crystal, symmetry, method, 300 K effective density of valence-band states NV [cm^-3], splitting between the top valence band and the next same-spin band [eV], magnitude of the VBM offset between spin channels [eV]
magnesium chromium oxide (Mg6CrO8), "Fm-3m, No. 225", r²SCAN+U, 7.9e+20, 0.00, 0.77
Cs3Ba(AsO4)2, "C2/m, No. 12", DFT (r2SCAN), 9.7e+20, 0.00, 0.08
rubidium lead plutonium bromide (Rb2PbPuBr8), "P2/m, No. 10", r²SCAN+rVV10, 2.4e+20, 0.19, 0.01
cesium gold neptunium sulfide (CsAuNpS3), "Cmcm, No. 63", r²SCAN+rVV10, 5.2e+19, 0.04, 0.27
C8H16HgMnN12S8, "I-4, No. 82", r²SCAN+rVV10, 5.2e+20, 0.28, 0.45
cesium beryllium chromium selenide (Cs2BeCrSe4), "Fddd, No. 70", r²SCAN+rVV10, 1.3e+20, 0.02, 0.59
indium chromium plutonium oxide (In2CrPuO8), "Cmmm, No. 65", DFT (r2SCAN), 6.3e+19, 0.60, 1.18
magnesium iridium oxide (Mg3IrO6), "R-3, No. 148", DFT (r2SCAN), 5.7e+20, 0.00, 0.14